formula	space group	method	result
K6OSI2	Fm-3m, cubic	PBEsol	volume of the unit cell (Z = 4) 1388 Å³
BeP2O4F4	Cc, monoclinic	r2SCAN+rVV10	unit cell volume (44 atoms) 581.2 Å³
wurtzite AlSb	P63mc	r2SCAN	unit-cell volume 118.2 Å³; number of atoms in the cell 4
Sb2O3	I-43m, cubic	PBE	unit-cell volume 635.8 Å³; number of atoms in the cell 20